We ran HSE06 on ZrTa₂N (space group P4/nmm) and found that its formation energy is -0.9 eV per atom. When RuZnSi4 (space group I4/mcm) is calculated with r²SCAN, the quadrupole coupling size (Zn) is 27.7 MHz, the highest NQR line (Zn) is 8.31 MHz, the field gradient Vzz (Si) is 1.97 ×10²¹ V/m² and the field gradient's asymmetry (Si) is 0.05. We ran r2SCAN+rVV10 on La₂₈.₈Al₁₁.₂O₆₀ glass (remark: a learned potential made the glass) and found that its density is 5.590 g/cm³, its Young's modulus is 79.641 GPa, its mean coordination of the cations is 5.912, its mean bond length is 2.342 Å and its formation energy is -3.574 eV/atom. We ran WC on CaGaPb (space group P6₃/mmc) and found that its calculated band gap is 0.0 eV. We ran r2SCAN+rVV10 on Al₁₅.₆B₈.₈Ca₈Si₇.₆O₅₉.₉ glass (remark: a learned potential made the glass) and found that its harmonic heat capacity (100 K) is 0.278 J/(g K), its harmonic heat capacity (150 K) is 0.439 J/(g K), its harmonic heat capacity (200 K) is 0.574 J/(g K), its harmonic heat capacity (250 K) is 0.685 J/(g K), its harmonic heat capacity (300 K) is 0.775 J/(g K) and its harmonic heat capacity (400 K) is 0.909 J/(g K). When Cs₂KCuCl₆ (space group Fm3̄m) is calculated with r2SCAN+rVV10, the mean Bader charge (Cs) is 0.88 e, the mean Bader charge (K) is 0.84 e, the mean Bader charge (Cu) is 1.18 e and the mean Bader charge (Cl) is -0.63 e. When Ca₂Ge₃O₈ (space group C2/m) is calculated with r²SCAN, the bulk over shear modulus is 2.32, the longitudinal sound speed is 7.07 km/s, the transverse sound speed is 3.70 km/s, the mean sound speed is 4.14 km/s, the Debye temperature is 544 K and the minimum lattice thermal conductivity is 1.6 W/(m K). When DyAuSn (space group P6₃mc) is calculated with r²SCAN, the volume is 23 Å³ per atom.